Q: What does a learned potential, harmonic, on a structure that the potential relaxed and DFT didn't give for BaCa₂Br₆ [Pbcn]?
A: The ratio of the lowest phonon gap's upper edge to its lower (1 if there is no gap) by a learned potential is 1.22, the zero-point energy by a learned potential is 20.5 meV per atom and the vibrational entropy at 298 K by a learned potential is 407.7 J/(mol K).

Task: estimate the PET-MAD, quasi-harmonic to first order, at constant pressure, on a structure that the potential relaxed and DFT didn't result for PbLa4I5 [C2/m].
Answer: heat capacity at constant pressure at 300 K by a learned potential 247 J/(mol K)

Task: estimate the a learned potential, harmonic, at constant volume, on a structure that the potential relaxed and DFT didn't result for Cu₃BeI₅ [P1].
Answer: harmonic heat capacity at 298 K by a learned potential 212.4 J/(mol K)

Task: estimate the PBEsol, harmonic result for CaGeSe₂ [R3̄m].
Answer: ratio of the lowest phonon gap's upper edge to its lower (1 if there is no gap) by PBEsol 1, zero-point energy by PBEsol 23.4 meV per atom and vibrational entropy at 298 K by PBEsol 160.0 J/(mol K)

Task: estimate the PBEsol result for ZrHfN₂ [R3̄m].
Answer: lowest optical phonon at the zone centre (negative if imaginary) 144.9 cm⁻¹, mean linear thermal expansion coefficient at 300 K 6.015 10⁻⁶/K, thermal expansion coefficient across the c axis at 300 K 6.235 10⁻⁶/K, thermal expansion coefficient along the c axis at 300 K 5.573 10⁻⁶/K, mean Grüneisen parameter at 300 K 1.764 and heat capacity at constant pressure at 300 K 80.16 J/(mol K)

Q: What does PET-OMAD-S (machine-learned potential) give for Cr [Im3̄m]?
A: The mean linear thermal expansion coefficient at 300 K is 8.594 10⁻⁶/K, the mean Grüneisen parameter at 300 K is 1.921, the heat capacity at constant pressure at 300 K is 22.48 J/(mol K) and the entropy at 298.15 K is 22.96 J/(mol K).
When it is measured, the linear thermal expansion coefficient is 6.3 10⁻⁶/K, the Grüneisen parameter is 1.19, the heat capacity is 23.4 J/(mol K) (293 K) and the standard entropy is 23.77 J/(mol K).

Task: estimate the PET-OMAD, harmonic, at constant volume, on a structure that the potential relaxed and DFT didn't result for Y₂ReTc₃ [P6₃/mmc].
Answer: harmonic heat capacity at 298 K by a learned potential 142.8 J/(mol K)

Q: What does PBEsol give for Cd₂HgSe₃ [I4̄m2]?
A: The lowest optical phonon at the zone centre (negative if imaginary) is 26.87 cm⁻¹, the mean linear thermal expansion coefficient at 300 K is 3.774 10⁻⁶/K, the mean Grüneisen parameter at 300 K is 0.418, the heat capacity at constant pressure at 300 K is 145.02 J/(mol K) and the entropy at 298.15 K is 272.28 J/(mol K).

Task: estimate the PBEsol result for Al₄SbP₃ [P4̄3m].
Answer: mean linear thermal expansion coefficient at 300 K 3.440 10⁻⁶/K, mean Grüneisen parameter at 300 K 0.496, heat capacity at constant pressure at 300 K 170.88 J/(mol K) and entropy at 298.15 K 194.88 J/(mol K)

Q: What does PET-OMAD-S (machine-learned potential) give for MgLi₂In [Fm3̄m]?
A: The lowest optical phonon at the zone centre (negative if imaginary) is 144.5 cm⁻¹, the mean linear thermal expansion coefficient at 300 K is 30.59 10⁻⁶/K, the mean Grüneisen parameter at 300 K is 1.448, the heat capacity at constant pressure at 300 K is 92.80 J/(mol K) and the entropy at 298.15 K is 119.56 J/(mol K).

Q: What does PBEsol give for zircon-type YAsO₄ [I4₁/amd]?
A: The lowest optical phonon at the zone centre (negative if imaginary) is 85.09 cm⁻¹, the mean linear thermal expansion coefficient at 300 K is 3.939 10⁻⁶/K, the mean Grüneisen parameter at 300 K is 0.669, the heat capacity at constant pressure at 300 K is 111.66 J/(mol K) and the entropy at 298.15 K is 114.78 J/(mol K).
Experimentally, it has a heat capacity of 120.75 J/(mol K) (single crystal, 298.15 K).

Q: What does PET-OMAD-S (machine-learned potential) give for TiAl2 [Cmcm]?
A: The lowest optical phonon at the zone centre (negative if imaginary) is 172.5 cm⁻¹, the mean linear thermal expansion coefficient at 300 K is 11.74 10⁻⁶/K, the mean Grüneisen parameter at 300 K is 1.469, the heat capacity at constant pressure at 300 K is 67.86 J/(mol K) and the entropy at 298.15 K is 73.17 J/(mol K).